Computed values

Within hybrid DFT (HSE06), Tl2UO2S2 (C2/m, monoclinic) is found to have a computed layer band gap of 1.99 eV.

Within r²SCAN+rVV10, Y6GeAs2Te3 (C2/m, monoclinic) is found to have a states at the Fermi level per eV per atom of its element (Te 5p) of 0.073.

Within DFT (r2SCAN), Sr2BiVO6 (Cmc2_1, orthorhombic) is found to have a mean phonon frequency (Sr) of 136 cm-1, a mean phonon frequency (Bi) of 113 cm-1, a mean phonon frequency (V) of 419 cm-1 and a mean phonon frequency (O) of 396 cm-1.

In4AlP2Sb3 (Imm2, orthorhombic) (keeping the In4AlAs2Sb3 lattice) was studied in hybrid DFT (HSE06), where its computed smallest direct gap equals 0.418 eV.

Within HSE06+SOC, conduction-band electrons in maleevite (BaSi2B2O8) is found to have a Seebeck coefficient at 300 K (doping 1e+18 per cm³) of -410 μV/K, a Seebeck coefficient at 300 K (doping 1e+19 per cm³) of -218 μV/K and a Seebeck coefficient at 300 K (doping 1e+20 per cm³) of -70 μV/K.

Within DFT (r2SCAN), the FeNiRh4Al2 (1 0 1) surface (P4/mmm, tetragonal) (half a plane of Rh termination above FeNi) is found to have a work function of 4.31 eV.

Within DFT (r2SCAN), TiFe2Pd8 (C2/m, monoclinic) is found to have a plasma frequency of 3.03 eV, a rms Fermi velocity of 3.10 ×10⁵ m/s, a resistivity times mean free path of 19.9 ×10⁻¹⁶ Ω m², a lowest plasma frequency of 2.80 eV, a highest plasma frequency of 3.37 eV and a resistivity times mean free path along best axis of 17.5 ×10⁻¹⁶ Ω m².

K on Ba's site in Ba4Ta2O9 (P63/m) (site 4f at 1/3 2/3 0.13) was studied in hybrid DFT (HSE06), where its transition level above valence band (+1/-1) equals 1.05 eV and its transition level below conduction band (+1/-1) equals 4.54 eV.

YbPtGa (Pnma, orthorhombic) was studied in DFT (r2SCAN), where its wavelength (dip in reflectance) equals 400 nm and its reflectance (dip in reflectance) equals 40 %.

GdMnRuGe2 (I-4m2, tetragonal) was studied in DFT (PBEsol), where its volume equals 17.0 Å³ per atom.

I-42m Cu2ZnGeSe4(001) on Cm InGa3N4(010) [wurtzite (11-20)] was studied in r²SCAN+rVV10 with HSE06 band edges, where its valence offset (film less substrate) equals 0.540 eV and its conduction offset (film less substrate) equals -0.852 eV.

Within DFT (r2SCAN), neutral V_Hf in orthorhombic strontium hafnate (Pnma, orthorhombic) (Hf-rich limit) is found to have a change of net moment of 0.0 μB.

the YFe2Ge2 (0 0 1) surface (I4/mmm, tetragonal) (Y termination above Ge and, on the other side, Ge termination above 2 Fe) was studied in DFT (r2SCAN), where its mean surface energy equals 1.67 J/m² and its mean tensile surface stress averaged over directions equals 0.2 N/m.

Within DFT (r2SCAN), Schottky disorder (per vacancy pair) in rock-salt calcium oxide (remark: not checked against measurements) is found to have a formation energy (far apart and fully charged) of 5.89 eV.

Within r²SCAN+rVV10, IrO3F (P-1, triclinic) is found to have a largest atomic moment of 0.55 μB, a magnetisation of 0.00 T, a size of the spin polarisation at Fermi level of 0.00 % and a lead of parallel spins over the best other order of -5 meV per magnetic atom.

Within hybrid DFT (HSE06), FrBaTaS4 (P2_1/m, monoclinic) is found to have a computed band gap of 3.57 eV.

AgNi2VS4 (P-42m) (+1.2% uniaxial strain along [110]) was studied in r²SCAN+rVV10, where its density of states within about 0.2 eV of the Fermi level equals 0.535 states/eV per atom, its spin polarisation near the Fermi level equals -96.09 %, its largest spin moment on one atom equals 0.738 μB, its energy relative to the unstrained cell equals 0.161 meV/atom and its uniaxial stress, positive in tension equals 0.252 GPa.

Within DFT (r2SCAN), Ni4Al3Ge (R3) is found to have an electrons per atom (filled shells, Ge 4p) of 3.0 and a band centre from the Fermi level (filled shells, Ge 4p) of -5.09 eV.

Within DFT (r2SCAN), La5NiAg2 (Pbam) is found to have an energy above hull of 33 meV/atom, a cohesive energy of 3.94 eV/atom and a density of 6.63 g/cm³.

non-crystalline In–Zn–Ga–O (16.3 at.% In, 15.1 at.% Zn, 11.6 at.% Ga and 57 at.% O) was studied in DFT (r2SCAN) (remark: a learned potential made the glass), where its static dielectric constant equals 14.477.

O on P's site in K4BeP2 (R-3m) was studied in r²SCAN+rVV10 with HSE06 band edges, where its zero phonon line (hole capture at charge 0) equals 1.53 eV, its relaxation energy (hole capture at charge 0) equals 0.64 eV, its emission peak if radiative (hole capture at charge 0) equals 0.89 eV and its emission width at 300 K (hole capture at charge 0) equals 0.44 eV.

Within r²SCAN+U and HSE06, Ca2AlCrO5 (Ima2, orthorhombic) is found to have a largest longitudinal e of 0.52 C/m², a largest longitudinal d of 2.7 pC/N, a largest shear d of 5.3 pC/N, a size of hydrostatic d of 2.1 pC/N, a largest longitudinal g of 28.0 mV m/N and a largest thickness coupling k2 of 1.2 %.

Within r²SCAN with HSE06 band edges, Hf_Ba in BaHf(BO3)2 (R-3c, rhombohedral) is found to have a unpaired electrons (charge -4) of 0.00.

C16H10BrNO2 (P-1, triclinic) was studied in r²SCAN+rVV10 shifted to the HSE06 gap, where its onset of direct absorption at 1 per μm equals 3.54 eV, its computed onset above band gap equals 0.27 eV, its onset of direct absorption at 10 per μm equals 4.17 eV, its direct absorption at 589 nm equals 0.00 per μm and its efficiency of an ideal solar cell 0.5 μm thick by direct absorption equals 0.7 %.

C8H15N5O8 (P-1, triclinic) was studied in r²SCAN+rVV10, where its distance to the next valence band equals 0.00 eV.

Ba4Zn3HgAs4 (P1) (on the lattice of Ca4Zn3HgAs4) was studied in PBE0, where its computed band gap equals 1.41 eV.

Within DFT (PBEsol), GaAl3N4 (C2/m, monoclinic) (-3% equibiaxial strain in (001)) is found to have a lowest optical phonon at the zone centre (negative if imaginary) of 224.0 cm⁻¹ and a mean lattice thermal conductivity at 300 K with a single isotope of each element of 31.47 W/(m K).

A randomly substituted solid solution of Ni0.746Pd0.254 (Fm-3m, cubic) was studied in DFT (r2SCAN), where its mean nearest neighbour distances (Ni–Ni) equals 2.53 Å, its mean nearest neighbour distances (Ni–Pd) equals 2.58 Å and its mean nearest neighbour distances (Pd–Pd) equals 2.66 Å.

Within DD-r²SCANH, strontium carbonate (R3m, rhombohedral) (-0.75% equibiaxial strain in (11-20)) is found to have a computed band gap of 8.29 eV.

Hf3Au2Al4 (C2/m, monoclinic) was studied in DFT (r2SCAN), where its absorption of a small sphere in water (400 to 700 nm) equals 14 μm²/μm³ and its absorption of a small sphere in water (700 to 1350 nm) equals 5.0 μm²/μm³.

ScAgZn11 (C2/m) was studied in DFT (r2SCAN), where its reflectance (450 nm) equals 65 %, its reflectance (550 nm) equals 60 %, its reflectance (633 nm) equals 62 % and its reflectance (650 nm) equals 62 %.

CaLa2Si2 (P4/mbm, tetragonal) was studied in DFT (r2SCAN), where its states at the Fermi level per eV per atom of its element (Ca 3d) equals 0.18, its states at the Fermi level per eV per atom of its element (La 5d) equals 0.54, its states at the Fermi level per eV per atom of its element (La 4f) equals 0.039 and its states at the Fermi level per eV per atom of its element (Si 3p) equals 0.093.